Calculated properties

| Formula | Symmetry | Functional | Result |
|---|---|---|---|
| hexagonal Al5Nb | P6322 | DFT (PBEsol) | volume of the conventional unit cell (Z = 2) 192.6 Å³ |
| WZ InP | - | SCAN | unit-cell volume 101.9 Å³; number of formula units Z 2; volume per atom 25.47 Å³ |
| monoclinic Rh2La7Te2 | Cm | r2SCAN meta-GGA | unit cell volume (Z = 2) 698.1 Å³ |
| orthorhombic Ge2SeS3 | Pmc21 | DFT-LDA | unit cell volume 230.9 Å³; number of formula units Z 2 |
| orthorhombic Cu2CsCl3 | Cmcm | DFT (PBE) | volume of the unit cell (Z = 4) 686.6 Å³ |
| orthorhombic PtSnSe4 | Imma | SG4 | unit cell volume 596.9 Å³; number of atoms in the cell 24 |
| La4In5Te13 | Pbam | DFT-LDA | cell volume V 1408 Å³; number of formula units Z 2; volume per atom 32.00 Å³ |
| BaLa2HfO6 | P21/c | SevenNet-l3i5+D3(BJ) (machine-learned potential) | volume of the conventional unit cell 328.6 Å³; number of atoms in the cell 20; volume per atom 16.43 Å³ |
| V6FeCo | I4/mmm | r2SCAN meta-GGA | unit-cell volume 201.6 Å³; number of formula units Z 2 |
| cubic C | Ia-3 | DFT (PBE) | unit cell volume (16 atoms) 89.72 Å³ |
| orthorhombic InAsO4 | Cmcm | DFT-LDA | volume of the unit cell 302.1 Å³; number of formula units Z 4 |
| tetragonal AuNi6Mo | P4/mmm | r2SCAN meta-GGA | volume of the unit cell (8 atoms) 94.96 Å³ |
| tolovkite (IrSbS) | - | r2SCAN+rVV10 | cell volume V 221.8 Å³; number of atoms in the cell 12 |
| monoclinic Bi6Sn3SbAs2 | C2/m | r2SCAN meta-GGA | cell volume (Z = 2) 719.5 Å³ |
| monoclinic MoOBr2 | C2/m | r2SCAN+rVV10 | unit cell volume 343.0 Å³; number of formula units Z 4 |
| Ac6NpO12 | R-3 | r2SCAN meta-GGA | unit cell volume (hexagonal axes, Z = 3) 1040 Å³ |
| cubic AgPtY2 | Fm-3m | r2SCAN+SOC | conventional cell volume 355.0 Å³; number of formula units Z 4 |
| Nb5MoC3N3 | P3m1 | r2SCAN meta-GGA | volume of the unit cell (12 atoms) 129.7 Å³ |
| monoclinic VP4 | C2/m | r2SCAN meta-GGA | unit cell volume (Z = 2) 155.5 Å³ |
| trigonal TaAs2S2 | P3m1 | r2SCAN+D3 | conventional cell volume 103.0 Å³; number of formula units Z 1; volume per atom 20.61 Å³ |
| Yb2ZrS4 | I4/mmm | BEEF-vdW | unit cell volume 325.1 Å³; number of atoms in the cell 14 |
| cubic IrNbTa2 | Fm-3m | DFT-LDA | volume of the unit cell (Z = 4) 259.3 Å³ |
| Ba2ZnF6 | I4/mmm | r2SCAN meta-GGA | conventional cell volume 271.3 Å³; number of atoms in the cell 18; volume per atom 15.07 Å³ |
| VMo3N4 | P-3m1 | r2SCAN meta-GGA | conventional cell volume (8 atoms) 77.28 Å³ |